A (010)-oriented surface of Th2YGeSi4 in Cmcm, no. 63 was studied in RPBE (remark: on (010), next to Ge and Y), where its DFT-RPBE N2 dissociation barrier starting from the gas-phase molecule equals 1.65 eV.